First-principles data

| compound | space group | method | elastic tensor component C11 [GPa] | elastic tensor component C12 [GPa] | elastic tensor component C13 [GPa] | elastic tensor component C22 [GPa] | elastic tensor component C23 [GPa] | elastic tensor component C33 [GPa] |
|---|---|---|---|---|---|---|---|---|
| monoclinic C₁₀H₁₄CrN₂NaO₈ | #15 | r2SCAN+rVV10 | 47.9 | 8.5 | 15.9 | 29.1 | 17.8 | 43.9 |